DFT results

With r²SCAN+rVV10, we obtain for LaI2Br (Cmcm, orthorhombic) a hole density of states mass of 1.4 m_e, an effective density of valence states at 300 K of 4.3e+19 per cm³ and a distance to the next valence band of 0.21 eV.
With r²SCAN+rVV10, we obtain for PbGe3S4 (Pm) a hole density of states mass of 1.3 m_e, an effective density of valence states at 300 K of 3.9e+19 per cm³ and a distance to the next valence band of 0.37 eV.
With r²SCAN+rVV10, we obtain for CdIn2Br2Cl2 (C2/m, monoclinic) a hole density of states mass of 4.2 m_e, an effective density of valence states at 300 K of 2.2e+20 per cm³ and a distance to the next valence band of 0.32 eV.
With r²SCAN+rVV10, we obtain for Sn3S2Cl2 (C2/m, monoclinic) a hole density of states mass of 1.1 m_e, an effective density of valence states at 300 K of 3.1e+19 per cm³ and a distance to the next valence band of 0.72 eV.
Calculations on BiTaF8 (P21/m, monoclinic) with r²SCAN+rVV10 yield a hole density of states mass of 8.0 m_e, an effective density of valence states at 300 K of 5.6e+20 per cm³ and a distance to the next valence band of 0.43 eV.
With r²SCAN+rVV10, we obtain for C9H4N2O4Pb (P21/c, monoclinic) a hole density of states mass of 9.2 m_e, an effective density of valence states at 300 K of 7e+20 per cm³ and a distance to the next valence band of 0.00 eV.
With r²SCAN+rVV10, we obtain for GeNTe (Cm, monoclinic) a hole density of states mass of 3.0 m_e, an effective density of valence states at 300 K of 1.3e+20 per cm³ and a distance to the next valence band of 0.49 eV.
With r²SCAN+rVV10, we obtain for Ag(NH3)Br (P21/m, monoclinic) a hole density of states mass of 5.9 m_e, an effective density of valence states at 300 K of 3.6e+20 per cm³ and a distance to the next valence band of 0.00 eV.
Calculations on C3H6NNaO4 (P21/c, monoclinic) with r²SCAN+rVV10 yield a hole density of states mass of 6.5 m_e, an effective density of valence states at 300 K of 4.1e+20 per cm³ and a distance to the next valence band of 0.00 eV.
Calculations on Sn2GeS4 (P21/c) with r²SCAN+rVV10 yield a hole density of states mass of 2.3 m_e, an effective density of valence states at 300 K of 8.7e+19 per cm³ and a distance to the next valence band of 0.04 eV.
With r²SCAN+rVV10, we obtain for PtAu2F6 (P21/c, monoclinic) a hole density of states mass of 4.6 m_e, an effective density of valence states at 300 K of 2.5e+20 per cm³ and a distance to the next valence band of 0.00 eV.
With r²SCAN+rVV10, we obtain for TlHgO (C2/m, monoclinic) a hole density of states mass of 1.7 m_e, an effective density of valence states at 300 K of 5.7e+19 per cm³ and a distance to the next valence band of 1.50 eV.
With r²SCAN+rVV10, we obtain for ZrTeSe4 (C2/m, monoclinic) a hole density of states mass of 0.25 m_e, an effective density of valence states at 300 K of 3.2e+18 per cm³ and a distance to the next valence band of 0.79 eV.
Calculations on MnN2Br2 (C2/m, monoclinic) with r²SCAN+rVV10 yield a hole density of states mass of 7.0 m_e, an effective density of valence states at 300 K of 4.7e+20 per cm³ and a distance to the next valence band of its spin of 0.00 eV.
Calculations on Ba(H2PO2)2 (Ccce) with r²SCAN+rVV10 yield a hole density of states mass of 3.1 m_e, an effective density of valence states at 300 K of 1.4e+20 per cm³ and a distance to the next valence band of 0.02 eV.